Calculated properties

| crystal | space group | system | method | remark | result |
|---|---|---|---|---|---|
| ZrCl | R-3m | holes | r2SCAN with spin–orbit coupling | The undoped crystal's own electrons and holes change the coefficient by 10 μV/K or more up to 10²⁰ per cm³ at 300 K, up to 10²⁰ at 600 K and up to 10²¹ at 900 K, and the second set's often at heavier doping and lower temperature too. Those values, of which some even have their sign reversed, hang on the overlap, and on giving electrons and holes the same relaxation time. r2SCAN can close a real gap. HSE06 gives these bands no gap | Seebeck coefficient at 900 K and a carrier concentration of 1e+18 cm⁻³ -47 μV/K; Seebeck coefficient at 900 K and a carrier concentration of 1e+19 cm⁻³ -46 μV/K; Seebeck coefficient at 900 K and a carrier concentration of 1e+20 cm⁻³ -40 μV/K; Seebeck coefficient at 900 K and a carrier concentration of 1e+21 cm⁻³ 20 μV/K |
| CaSn4Se5 | Immm | - | r2SCAN+rVV10 | - | energy above the hull (EAH) 51 meV/atom; cohesive energy 3.76 eV per atom; D_calc 5.63 g/cc; formation energy per atom including spin-orbit coupling -0.790 eV per atom |